formula	space group	case	method	remark	result
trigonal KNaTiF6	P312, no. 149	+1% biaxial strain parallel to (10-10)	DFT (r2SCAN)	-	energy relative to the unstrained cell 0.354 meV/atom; mean in-plane stress, positive in tension 0.345 GPa
Mg4P6N12S	I-43m	-	DFT (r2SCAN)	signs depend on the cell's orientation	Pockels coefficient (r41) -0.91 pm/V
cubic Ce3Pt3Sb4	I-43d, no. 220	-	r2SCAN+rVV10	-	bulk modulus 109 GPa
tetragonal Cu4Si	I4/m, no. 87	-	PET-MAD-S 1.6 (machine-learned potential)	-	lowest optical phonon at the zone centre (negative if imaginary) 128.9 cm⁻¹
Cs4RbBr5	I4/mmm	-	r2SCAN+rVV10	-	energy above hull 40 meV/atom; cohesive energy 3.14 eV/atom; density 3.68 g/cm³
tetragonal ErRu2P2	I4/mmm, no. 139	-	DFT (r2SCAN)	-	mean Bader charge (Er) 1.69 e; mean Bader charge (Ru) -0.34 e; mean Bader charge (P) -0.51 e
rhombohedral In2GaB6	R-3m, no. 166	-	r2SCAN+rVV10	-	volume 11 Å³/atom
wurtzite GaN	P6_3mc, no. 186	shear strain of +2.25% between the [1-100] and [11-20] directions	DFT (LDA)	-	lowest optical phonon at the zone centre (negative if imaginary) 135.9 cm⁻¹